When CuHgTe2 (I-42d) (type: NaFeO2) is calculated with r2SCAN meta-GGA, the E_rel (α-NaFeO2 type) is 120 meV per atom.